First-principles data

Formula & Symmetry & Case & Functional & Remark & Result \\
\hline
Cs$_{2}$SnCl$_{5}$Br & I4mm, tetragonal & - & PET-OMat-S+D3(BJ) (machine-learned potential) & - & formation energy -1.80 eV per atom \\
Y$_{2}$SbAs & R-3m, rhombohedral & - & r2SCAN+rVV10 & - & states at Fermi level with spin-orbit coupling 0.11 per eV per atom \\
MgCuAl & I4mm, tetragonal & at the lattice parameters of MgZnAl & DFT-r2SCAN & - & resistivity times mean free path, ρλ (along c) 9.049 10⁻¹⁶ Ω m² \\
cubic NaClO$_{3}$ & - & - & DFT-r2SCAN & - & mean Bader charge (Na) 0.90 e; mean Bader charge (Cl) 2.18 e; mean Bader charge (O) -1.03 e \\
Zr8Ni3Ge & P422 & - & DFT (LDA) & doubtful: it includes the strain energy of another functional's geometry & formation energy -0.41 eV per atom \\
GeBiTe$_{2}$Se & C2, monoclinic & (001)-plane biaxial strain: +1% & DFT (LDA) & - & lowest optical phonon at the zone centre (negative if imaginary) 22.30 cm⁻¹ \\
ZrV2O6 & Cm & - & DFT-r2SCAN & - & bulk modulus 170 GPa \\
LiMo2SbO8 & C2/c & - & DFT-r2SCAN & - & elastic constant (C11) 116 GPa; elastic constant (C12) 36.3 GPa; elastic constant (C13) 28.4 GPa; elastic constant (C22) 128 GPa; elastic constant (C23) 37.6 GPa; elastic constant (C33) 144 GPa \\